rev-vdW-DF2 gives MoSnS2Te2 in P-3m1 (on the lattice of ZrSnS2Te2) (remark: doubtful) a DOS near E_F (about ±0.2 eV) of 0.721 states/eV per atom.
r2SCAN predicts that LiMnO6Pb2 in R3, rhombohedral has a Curie point T_c of 237 K, a mean-field critical temperature of 323 K, a paramagnetic Curie–Weiss temperature of 323 K and a bandwidth of spin-wave excitations of 109 meV.
PBEsol predicts that CaGaOY2 in P4/mmm, tetragonal has a DOS near E_F (about ±0.2 eV) of 0.391 states/eV per atom, an isotropic shear modulus μ (Hill approximation) of 57.95 GPa, a Young's modulus (Voigt–Reuss–Hill average) of 140.5 GPa, an elastic stiffness coefficient c11 of 176.3 GPa, an elastic stiffness coefficient c12 of 45.29 GPa and an elastic stiffness coefficient c13 of 35.84 GPa.
HLE17 gives HfZrSi2C4 in P3m1 (+4.5% biaxial strain in the (0001) plane) a median energy of optical excitations of 4.624 eV.
r²SCAN+rVV10 predicts that Br6Na2Ru in P21/c, monoclinic has an electron effective mass m_e* at 5° from the (001) normal of 13 m_0 and an effective mass of electrons at an angle of 5° to the crystallographic a axis of 23 m_0.
r2SCAN gives BeNa6O4 in P63mc, hexagonal a principal component of the electric field gradient at the beryllium site of -0.103 ×10²¹ V/m², an EFG asymmetry parameter η at the Be site of 0.00, a modulus of the beryllium nuclear quadrupole coupling e²Qq/h of 0.131 MHz and a frequency of the uppermost Be NQR line of 0.066 MHz.
HSE06 gives C on N's site next to a vacancy of N in BN in F-43m (remark: C_N–v_N can rearrange into a lower defect; v_N can rearrange into a lower defect) a binding energy of the complex for Fermi level at the valence band maximum (positive means attraction) of 1.09 eV, a binding energy of the complex for Fermi level in the middle of the gap (positive means attraction) of 0.95 eV, a binding energy of the complex for Fermi level at the conduction band minimum (positive means attraction) of -0.30 eV and a binding energy of the complex for neutral defects (positive means attraction) of 4.60 eV.
HSE06 predicts that ClI5NpRb2 in I4mm, tetragonal has a calculated bandgap energy of 2.2 eV.
When the interface of SiO2 with ZnS is measured, the valence band offset is 2.8 eV (ZnS's edge is the higher, (111) face). r²SCAN+rVV10 with HSE06 band edges predicts that P3221 SiO2(10-10) on F-43m ZnS(110) has a valence band discontinuity ΔE_v (positive if higher in the film) of -2.27 eV.
r²SCAN+rVV10 gives a Ni3N(0001) [P6322]/Bi2Se3(0001) [R-3m] junction a shortest interatomic distance across the interface of 2.26 Å and an interface dipole of 0.08 eV.
PBEsol predicts that the (100) La2P3Pd4 surface in I-4m2, tetragonal (4.2 Å thin film) has a γ_surf of 1.5 J/m^2.
Experiment gives Ca2GeO4 (cunyite, Pnma) a thermal conductivity of 0.03 W/(cm K) (298 K, Cr4+-doped laser crystal). PBEsol gives Ca2GeO4 in Imma (temperature: 300) a κ_L in the highest-conductivity direction (BTE, PBEsol, 300 K) of 8.16 W/mK, an average lattice thermal conductivity of the isotopically pure crystal at 300 K (BTE, PBEsol) of 6.82 W/mK, a relative contribution of four-phonon processes to the scattering of heat-carrying modes at 300 K, from the Boltzmann transport equation with the PBEsol functional of 3.8 %, a phonon mean free path at 50% cumulative lattice thermal conductivity at 300 K (BTE, PBEsol) of 44.5 nm, a κ_L along a at 300 K (PBEsol, phonon BTE) of 8.16 W/mK and a κ_ph,b (300 K, PBEsol BTE) of 6.06 W/mK.
PBEsol+DMFT gives CsF3V in Pm-3m, cubic a largest lasting magnetic moment of any d shell in the paramagnetic regime of 2.970 Bohr magnetons and a maximum short-time (τ = 0) d-shell moment of 3.003 Bohr magnetons.
r2SCAN gives Ga2Sr in P6/mmm, hexagonal a room-temperature resistivity of 28 μΩ cm.
r²SCAN+rVV10 and r²SCAN gives ZnInAlTe3Se in P1 (remark: signs depend on the cell's orientation) a piezoelectric charge coefficient d21 of 0.8 pC/N, a piezoelectric charge coefficient d22 of -1.4 pC/N, a piezoelectric charge coefficient d23 of 0.4 pC/N, a piezoelectric charge coefficient d24 of 0.6 pC/N, a piezoelectric charge coefficient d25 of -4.2 pC/N and a piezoelectric charge coefficient d26 of -0.3 pC/N.
r2SCAN gives Ca2MoN4Zn in Pmn21, orthorhombic a Zn 3d electron count per atom (filled states) of 9.9, a VBM-referenced center of mass of the occupied Zn 3d partial DOS of -5.51 eV, a Mo 4d electron count per atom (filled states) of 3.8, a VBM-referenced center of mass of the occupied Mo 4d partial DOS of -3.28 eV, a N 2p electron count per atom (filled states) of 4.4 and a VBM-referenced center of mass of the occupied N 2p partial DOS of -1.88 eV.
In the lab, unstrained SeZn (zincblende, F-43m) shows an electron mass of 0.14 m_e (300 K). HSE06 predicts that 2H-SeZn (-1.5% strain applied along the [1-100] axis) has an electron effective mass m* of 0.13 m_0.
r2SCAN gives O6PtSr2Zn in I4/m, tetragonal an interband imaginary permittivity ε″ at 3 eV of 1.2 and an interband imaginary permittivity ε″ at 5 eV of 3.9.
r²SCAN+rVV10 gives Br2I4NpRb2 in C2/m, monoclinic an effective density of states at the valence band edge at 300 K of 3.8e+19 cm^-3, an energy separation to the next valence band of the same spin of 0.03 eV and an energy separation between the spin-up and spin-down valence-band maxima of 0.15 eV.
r²SCAN+rVV10 gives C7H9NO2S in P1, triclinic an energy above the convex hull of 191 meV atom⁻¹, a cohesive energy (E_coh) of 4.68 eV atom⁻¹ and a calculated density of 1.52 g/cm^3.
HSE06 gives the point defect C_As in AsBe2Ge2P3 in C2, monoclinic a (0/-) level relative to the valence band maximum of 0.04 eV and a (0/-) level's depth below the conduction band minimum of 1.45 eV.
r²SCAN+U gives MnO3Sn in C2/c, monoclinic a magnetization M of 0.0 μB per atom.
r2SCAN gives ordered Mg0.5Zn0.5Te in P-4m2, tetragonal (remark: signs depend on the cell's orientation) a second-harmonic generation coefficient d31 of -24.9 pm/V.
r2SCAN predicts that CoGe4NiY2 in Amm2, orthorhombic has a modulus of rigidity of 45.2 GPa, an elastic modulus (E) of 120 GPa, a transverse contraction ratio of 0.32, a calculated density of 6.93 g/cm^3, a bulk modulus (K) of 112 GPa and an elastic anisotropy index Aᵁ of 0.22.